DFT results

At the r2SCAN+rVV10 level, Br₉Cd₂Cs₃Sr (P3̄m1) shows an E_above_hull of 26 meV/atom, an E_coh per atom of 3.09 eV per atom and a density ρ of 4.45 g/cm³.

According to DFT-r2SCAN, Pb3UO6 (Pnma) has an E_above_hull of 0.0 meV/atom, an E_coh per atom of 5.21 eV per atom, a density ρ of 9.00 g/cm³ and an E_form (SOC) of -2.056 eV per atom.

According to r2SCAN+rVV10, RbSe₂SiTeTl (C2/m) has an E_above_hull of 43 meV/atom, an E_coh per atom of 3.37 eV per atom, a density ρ of 5.06 g/cm³ and an E_form (SOC) of -0.696 eV per atom.

At the r2SCAN+rVV10 level, RbInCl2F2 (P4/mmm) shows an E_above_hull of 19 meV/atom, an E_coh per atom of 3.70 eV per atom and a density ρ of 3.58 g/cm³.

According to r2SCAN+rVV10, Ba₆Br₃HSi₂ (C2/m) has an E_above_hull of 74 meV/atom, an E_coh per atom of 3.71 eV per atom and a density ρ of 4.14 g/cm³.

At the DFT-r2SCAN level, F₄LiNaZn (Cmcm) shows an E_above_hull of 80 meV/atom, an E_coh per atom of 3.90 eV per atom and a density ρ of 3.27 g/cm³.

At the r2SCAN+U level, FeLiO₆Sm₂ (R3̄) (remark: 4f levels left out) shows an E_above_hull of 8 meV/atom, a density ρ of 7.15 g/cm³ and a total mag. moment w/o 4f contribution of 0.00 μB per formula unit.

At the r2SCAN+rVV10 level, FrAlSe2 (C2/c) shows an E_above_hull of 0.0 meV/atom, a density ρ of 4.91 g/cm³ and an E_form (SOC) of -1.358 eV per atom.